Calculated properties

Q: What does PBEsol + spin-orbit coupling give for Y4ZnTe3 in Cmmm, #65?
A: The resistivity ρ at 300 K is 43.0 μΩ cm.

Q: What does DFT (PBEsol) give for Zn2Ga in P-3m1?
A: The resistivity ρ at 300 K is 7.3 μΩ cm.